Computed values

| compound | symmetry | system | functional | remark | result |
|---|---|---|---|---|---|
| (1 0 -1) CrSiF<sub>6</sub> surface | P-1, no. 2 | top layer F, then F and F, from the bulk band edges | HSE06 | - | surface electron affinity 2.52 eV |
| ordered Rb<sub>1.5</sub>K<sub>0.5</sub>S | No. 115 | - | r2SCAN+rVV10 | without LO-TO splitting | top optical phonon 187 cm⁻¹ |
| Zn<sub>2</sub>MgSe<sub>3</sub> | Cc, no. 9 | - | r2SCAN | - | density 4.55 g/cm³; energy above competing phases 12 meV/atom; cohesive energy 3.08 eV/atom |
| Ca4LuO(BO3)3 | Cm | electrons | r2SCAN + SOC | - | Seebeck coefficient at 300 K (doping 1e+18 per cm³) -434 μV/K; Seebeck coefficient at 300 K (doping 1e+19 per cm³) -241 μV/K; Seebeck coefficient at 300 K (doping 1e+20 per cm³) -86 μV/K; Seebeck coefficient at 300 K (doping 1e+21 per cm³) -26 μV/K |
| SnGe<sub>3</sub>Te<sub>4</sub> | Pmn2<sub>1</sub>, no. 31 | - | r2SCAN + SOC | The undoped crystal's own electrons and holes change the coefficient by 10 μV/K or more up to 10¹⁸ per cm³ at 600 K and up to 10¹⁹ at 900 K, and the second set's often at heavier doping and lower temperature too. Those values hang on the gap, and on giving electrons and holes the same relaxation time. r2SCAN usually makes a gap too narrow. HSE06 gives these bands a gap of 0.64 eV | undoped Seebeck coefficient (a, 300 K) 295 μV/K; undoped Seebeck coefficient (a, 600 K) 210 μV/K; undoped Seebeck coefficient (a, 900 K) 149 μV/K; undoped Seebeck coefficient (b, 300 K) 426 μV/K; undoped Seebeck coefficient (b, 600 K) 218 μV/K; undoped Seebeck coefficient (b, 900 K) 111 μV/K |
| BiY<sub>4</sub>As<sub>3</sub> | P6<sub>3</sub>/mmc, no. 194 | - | r2SCAN+rVV10 | - | interband ε2 (0.5 eV) 12; interband ε2 (0.75 eV) 10; interband ε2 (1 eV) 9.5; interband ε2 (1.25 eV) 9.3; interband ε2 (1.5 eV) 9.8; interband ε2 (2 eV) 10 |
| PaCeN<sub>2</sub> | R-3m, no. 166 | - | r2SCAN | - | net moment 0.00 μB per atom |
| Sn<sub>3</sub>Se | Pmm2, no. 25 | - | r2SCAN+rVV10 | - | absorption of a small sphere in water (400 to 700 nm) 11 μm²/μm³; absorption of a small sphere in water (700 to 1350 nm) 4.9 μm²/μm³ |
| AlMnGe<sub>2</sub> | Cmcm, no. 63 | - | r2SCAN | - | shear modulus 56 GPa; Young's modulus 135 GPa |
| Ru<sub>3</sub>Se<sub>5</sub>F<sub>2</sub> | P2<sub>1</sub>/c, no. 14 | - | r2SCAN+rVV10 | - | energy of formation -0.83 eV per atom |
| Bi<sub>14</sub>O<sub>36</sub>Se<sub>5</sub> | C2, no. 5 | - | r2SCAN | without LO-TO splitting | top optical phonon 869 cm⁻¹ |
| molybdenum sulfide selenide (MoSeS) | P-3m1, no. 164 | electrons in the conduction band | r2SCAN + SOC | The undoped crystal's own electrons and holes change the coefficient by 10 μV/K or more up to 10¹⁹ per cm³ at 900 K, and the second set's often at heavier doping and lower temperature too. Those values hang on the gap, and on giving electrons and holes the same relaxation time. r2SCAN usually makes a gap too narrow. HSE06 gives these bands a gap of 1.26 eV | Seebeck coefficient at 900 K (doping 1e+18 per cm³) -335 μV/K; Seebeck coefficient at 900 K (doping 1e+19 per cm³) -545 μV/K; Seebeck coefficient at 900 K (doping 1e+20 per cm³) -366 μV/K; Seebeck coefficient at 900 K (doping 1e+21 per cm³) -179 μV/K |